DFT results

Compound  Symmetry  Theory  Result
Pt2NbSe3Te3  Cm  r2SCAN+rVV10  volume of the conventional unit cell (Z = 2) 452.4 Å³
SrTiO3 (STO)  P4mm  PBEsol  volume of the conventional unit cell (5 atoms) 59.21 Å³; volume per atom 11.84 Å³
InMgBa4  P4/mmm  r2SCAN  volume of the conventional unit cell (6 atoms) 295.3 Å³
BaNiZnBr6  P312  LDA  volume of the conventional unit cell 254.1 Å³; number of formula units Z 1
Al2In4NAs5  Pm  PET-OMat-S (machine-learned potential)  volume of the conventional unit cell 298.9 Å³; number of formula units Z 1
In2Cu2SeSTe2  C2  HSE06  volume of the conventional unit cell 427.6 Å³; number of formula units Z 2; volume per atom 26.73 Å³
PtTeSe  P3m1  PBEsol  volume of the conventional unit cell 65.50 Å³; number of atoms in the cell 3; volume per atom 21.83 Å³
HfFeCo4  F-43m  r2SCAN  volume of the conventional unit cell (24 atoms) 302.0 Å³
ZnNiRuZr  Pmmm  LDA  volume of the conventional unit cell 55.02 Å³; number of atoms in the cell 4; volume per atom 13.76 Å³
RuMnNb4  Pmma  MACE-MPA-0 (machine-learned potential)  volume of the conventional unit cell 194.8 Å³; number of atoms in the cell 12
Al2ScBN4  Pm  PET-OMAD-S (machine-learned potential)  volume of the conventional unit cell 81.45 Å³; number of atoms in the cell 8
CrTa3  Immm  HISS  volume of the conventional unit cell 132.0 Å³; number of atoms in the cell 8
SrLuAuS3  Cmcm  PET-OMAD-S (machine-learned potential)  volume of the conventional unit cell (Z = 4) 517.1 Å³; volume per atom 21.55 Å³
Y2VAsO8  I-4m2  PBEsol  volume of the conventional unit cell (24 atoms) 314.0 Å³; volume per atom 13.08 Å³
delafossite silver indium oxide  -  HSEsol  volume of the conventional unit cell (hexagonal axes) 172.1 Å³; number of formula units Z 3; volume per atom 14.34 Å³
Al4InSbAs4  Imm2  r2SCAN  volume of the conventional unit cell 503.4 Å³; number of formula units Z 2
ZnY2S  Cmcm  r2SCAN  volume of the conventional unit cell (16 atoms) 357.8 Å³
Ti4AuAsN2  P-6m2  r2SCAN  volume of the conventional unit cell (Z = 1) 105.1 Å³; volume per atom 13.14 Å³
Al2CuRh  Fm-3m  r2SCAN  volume of the conventional unit cell 210.4 Å³; number of formula units Z 4
CaYMoO4  P4122  r2SCAN+U  volume of the conventional unit cell 409.1 Å³; number of atoms in the cell 28
SiS2 (silicon disulfide)  Ibam  PET-MAD-S 1.6 (machine-learned potential)  volume of the conventional unit cell (36 atoms) 878.0 Å³; volume per atom 24.39 Å³
Li3Ag3Sb2O8  R3  PBEsol  volume of the conventional unit cell (hexagonal axes) 626.4 Å³; number of atoms in the cell 48; volume per atom 13.05 Å³
Fe4Ni  C2/m  MEAM (force field)  volume of the conventional unit cell 116.6 Å³; number of atoms in the cell 10; volume per atom 11.66 Å³
Zr2SiAsTe2  P-4m2  LDA  volume of the conventional unit cell 130.5 Å³; number of formula units Z 1